Computed values

crystal & space group & system & method & energy cost of swapping two nearby atoms [eV] \\
\hline
Sb$_{4}$Te$_{3}$ & #166 & pair of Sb_Te and Te_Sb antisite defects, charge: 0 & r²SCAN+rVV10 & 0.26 \\